DFT results

Task: estimate the r2SCAN+U result for CrCsF6Fe (Imma).
Answer: magnetic moment 0.00 μB/atom

Q: What does r2SCAN+rVV10 give for RbLa3O4F2 (P-3m1)?
A: The formation energy is -3.67 eV/atom.

Q: What does DFT (LDA) give for Al2Ti (Cmcm)?
A: The density of states within about 0.2 eV of the Fermi level is 0.709 states/eV per atom.

Q: What does DFT (r2SCAN) give for lanthanum(III) tungstate (C2/c)?
A: The magnetic moment is 0.00 μB/atom.